Calculated properties

Crystal & Space group & Theory & Result \\
\hline
O₆SbScSr₂ & P2₁/c & r²SCAN & fixed-lattice el-ph contribution to dE_g/dT at room temperature -0.72 meV/K; band gap ZPR at fixed lattice parameters -577 meV; phonon-induced band gap shift at room temperature (fixed lattice, including zero-point motion) -687 meV \\
Lu₄O₁₂Zr₃ & P1 & r²SCAN & rate of change of band-gap energy with temperature at room temperature -0.79 meV/K; zero-point renormalisation (ZPR) of Eg -804 meV; band gap renormalization at room temperature -929 meV; thermal shift of the energy gap on going from 0 to 300 K -125 meV; average electronic contribution to the dielectric constant 4.30 \\